Simulation summary

When Mg3Au2Al7 (space group R-3m) is calculated with r2SCAN, the unscreened plasma energy of the conduction electrons is 6.05 eV, the minimum unscreened plasma energy over polarizations is 3.46 eV, the first (lowest) plasmon energy is 14.50 eV, the −ε′/ε″ (633 nm) is 0.75, the solar absorptance α_s (opaque) is 22 % and the visible transmittance T_vis at a film thickness of 10 nm is 11 %.
When LuTi2InC (space group P4/mmm) (in the unit cell of ScTi2InC) is calculated with SOGGA, the min. optical phonon freq. at Γ (imag. as negative) is 119.5 1/cm.
When Sc2NiAg (space group Fm-3m) is calculated with r2SCAN, the mean atomic volume is 18 Å^3/atom.
We ran HSE06 on Zr2TaMoC4 (space group P1) and found that its density of states within about 0.4 eV of the Fermi energy is 0.293 states/eV per atom.
When BaIn(BF4)F2 (space group P1) is calculated with r2SCAN, the energy above the hull (EAH) is 52 meV per atom, the E_coh is 4.99 eV atom⁻¹ and the theoretical density is 4.34 g/cm^3.
We ran r2SCAN on O_N (site 1 of 3) in Al5BN3As3 (space group P3m1) (1 of 12 replaced) and found that its energy of substitution is -0.7 eV.
We ran r2SCAN on Nb3Ru4Zn (space group I4/mmm) and found that its average Bader volume of Nb is 12.8 Å³, its average Bader volume of Ru is 17.8 Å³ and its average Bader volume of Zn is 11.4 Å³.
When TiCrRuGa (space group F-43m) is calculated with r2SCAN, the normalized volume derivative of the magnetic moment, (V/M)(dM/dV) is 0.85 and the hydrostatic bulk modulus is 180 GPa.
When Cu2CdMnS4 (space group I-42m) is calculated with r2SCAN, the S quadrupolar coupling magnitude is 0.281 MHz and the maximum sulfur nuclear quadrupole resonance (NQR) frequency is 0.141 MHz.
When Li2VP2O7 (space group P-1) is calculated with HSE06, the max. abs. magnetic moment per V atom (within atomic spheres) is 2.28 μB.
When Sr4Bi3F17 (space group P1) is calculated with r2SCAN, the energy above the hull (EAH) is 0.0 meV per atom, the E_coh is 4.65 eV atom⁻¹, the theoretical density is 6.29 g/cm^3 and the spin-orbit-corrected formation energy per atom is -3.366 eV atom⁻¹.
We ran r2SCAN on a randomly mixed alloy of Ba3Nb1.5As0.5O8 (space group R-3m) and found that its average first-neighbour Nb–O interatomic distance is 1.85 Å and its average first-neighbour As–O interatomic distance is 1.70 Å.